Computed values

Cs2GeSe3 (space group C2/m), arsenic substituting for selenium (AsSe) (site 1 of 3), 1 out of 18 / GGA-PBEsol / calculated gap between filled and empty levels 0.498 eV
Ba2LaRuO6 (space group R-3), neutral Ba vacancy, 30-atom cell / GGA-PBEsol (remark: not the ground state) / calculated gap between filled and empty levels 0.000 eV
Zn2Cd6S2AsSe5 (space group Pm), closely spaced dopants / r²SCAN / calculated gap between filled and empty levels 0.000 eV
aluminum tetraoxycarbide (Al4CO4) (space group Cmc2_1), palladium substituting for aluminum (PdAl) (site 2 of 3), 1 out of 24 / mTASK / calculated gap between filled and empty levels 0.947 eV
In2B5N7 (space group Cm), cadmium substituting for indium (CdIn) (site 2 of 2), x_Cd = 16.7% / revPBE0 / calculated gap between filled and empty levels 0.000 eV
titanium triselenide (TiSe3) (space group P2_1/m), phosphorus substituting for selenium (PSe) (site 3 of 3), 1 out of 24 / LDA / calculated gap between filled and empty levels 0.000 eV
SnRu (space group Pm-3m) / rVV10 / calculated gap between filled and empty levels 0.000 eV
Cu2LiSbSe4 (space group I-42m) / HSE / calculated gap between filled and empty levels 0.938 eV
Ga6Al2P7Sb (space group P1), Mg substituting for Al (next to 2 P and 2 Sb), 1 in 4 / HSE / calculated gap between filled and empty levels 0.000 eV
RbCaVCl6 (space group P312) / HSE / calculated gap between filled and empty levels 2.844 eV / largest spin moment on one atom 1.767 μB
molybdic oxide-II, phosphorus substituting for molybdenum (PMo), x_P = 25% / HSE12 / calculated gap between filled and empty levels 3.035 eV / net spin moment of the cell 1 μB / largest spin moment on one atom 0.640 μB
Al4GaP4As (space group Cm), neutral phosphorus vacancy defect (VP) (site 1 of 4), 30-atom supercell / HSE / calculated gap between filled and empty levels 0.000 eV